| compound | symmetry | functional | result |
|---|---|---|---|
| LiTaO₂ | P6₃/mmc, No. 194 | r2SCAN+rVV10 | cell volume V 75.12 Å³; number of atoms in the cell 8 |
| ZnHfTa₂O₈ | P2, No. 3 | DFT-PBE | cell volume 143.1 Å³; number of atoms in the cell 12; volume per atom 11.92 Å³ |